| crystal | space group | method | specific heat at 300 K [J/(g K)] |
|---|---|---|---|
| MgZn7Se8 | F-43m | r2SCAN meta-GGA | 0.341 |
| BaSrTa<sub>2</sub>O<sub>7</sub> | Immm, orthorhombic | r2SCAN meta-GGA | 0.318 |
| ScGaO<sub>3</sub> | C2/c, monoclinic | r2SCAN meta-GGA | 0.575 |
| MgTa<sub>2</sub>O<sub>6</sub> | P4<sub>2</sub>/mnm, tetragonal | r2SCAN meta-GGA | 0.352 |
| ordered Sn<sub>0.875</sub>Ge<sub>0.125</sub>O<sub>2</sub> | Immm, orthorhombic | r2SCAN meta-GGA | 0.382 |
| pyrite PtP<sub>2</sub> | - | r2SCAN meta-GGA | 0.242 |
| ordered WSe<sub>1.5</sub>S<sub>0.5</sub> | P-6m2, hexagonal | r2SCAN+rVV10 | 0.214 |